- SrAuO2 (C2/m): PBEsol+D3 conventional cell volume 246.9 Å³, number of formula units Z 4
- HfZrN2 (P4/mmm): r²SCAN volume of the unit cell (4 atoms) 47.11 Å³
- cubic potassium metaaluminate: GGA-PBE unit cell volume 527.8 Å³, number of formula units Z 8
- RaCaPd2O6 (P3m1): HSE unit cell volume (10 atoms) 151.4 Å³
- Cs2S2 (Pbam): r2SCAN+rVV10 volume of the unit cell 269.4 Å³, number of atoms in the cell 8, volume per atom 33.68 Å³
- Fr3SbH2 (P-1): r2SCAN+rVV10 unit cell volume 466.0 Å³, number of formula units Z 2
- NaTl2O2F3 (R-3m): r2SCAN+rVV10 cell volume V (hexagonal axes) 338.2 Å³, number of atoms in the cell 24
- PbHg3ZnTe5 (R3m): PBE0 volume of the unit cell (hexagonal axes) 1085 Å³, number of formula units Z 3, volume per atom 36.17 Å³
- BaAg2SiS4 (I222): r2SCAN+rVV10 volume of the conventional unit cell 362.2 Å³, number of formula units Z 2
- RuNiGeSi (Pmn21): r²SCAN volume of the unit cell 107.3 Å³, number of atoms in the cell 8
- tin(IV) oxide (Pbca): rigid-ion Morse (force field) unit cell volume 274.1 Å³, number of atoms in the cell 24
- Ba4Se3Te (I4/mmm): r²SCAN unit cell volume (16 atoms) 617.9 Å³